DFT results

[HSE] AlAgP2S6 (#43), P vacancy (V_{P}): transition level above valence band (+1/0) = 1.31 eV, transition level below conduction band (+1/0) = 1.85 eV, transition level above valence band (0/-1) = 1.46 eV, transition level below conduction band (0/-1) = 1.71 eV
[HSE] beta-Mo2NdRbO8, Mg replacing Nd (Mg_{Nd}) (remark: 4f levels left out): transition level above valence band (+1/0) = 0.79 eV, transition level below conduction band (+1/0) = 4.35 eV, transition level above valence band (0/-1) = 1.09 eV, transition level below conduction band (0/-1) = 4.04 eV
[r²SCAN] β-Ga2O3 (C2/m), F on O's site next to N on O's site (remark: F_O–N_O(+4) may not be converged): transition level above valence band (+4/+2) = -0.29 eV
[HSE] GaCdSbSe (#160), Se antisite on the Sb site (Se_{Sb}): transition level above valence band (+1/0) = 0.97 eV, transition level below conduction band (+1/0) = 0.00 eV